Calculated properties

Hf3ZrZn8 in P3m1 by r²SCAN → total magnetic moment per atom 0.35 μB per atom
PtSbSe in Pmn21, orthorhombic by r²SCAN → density of states N(E) averaged over approximately EF ± 0.2 eV 0.483 states/eV per atom, Drude plasma energy ħω_p averaged over directions 4.301 eV, direction-averaged ρλ 15.94 10⁻¹⁶ Ω m²
K4I2O9 in P63/mmc, electrons by HSE06 + SOC → thermopower at 600 K for a doping level of 1e+18 cm⁻³ -528 μV/K, thermopower at 600 K for a doping level of 1e+19 cm⁻³ -331 μV/K, thermopower at 600 K for a doping level of 1e+20 cm⁻³ -147 μV/K, thermopower at 600 K for a doping level of 1e+21 cm⁻³ -35 μV/K
Cs2Ti2O5 in C2/m by r²SCAN → EFG tensor eigenvalue Vzz for Cs -8.98 ×10²¹ V/m², (Vxx − Vyy)/Vzz at the Cs site 0.93, unsigned quadrupole coupling constant (QCC) of Cs 0.745 MHz, highest-frequency Cs NQR line 0.145 MHz, EFG tensor eigenvalue Vzz for Ti -1.80 ×10²¹ V/m², (Vxx − Vyy)/Vzz at the Ti site 0.49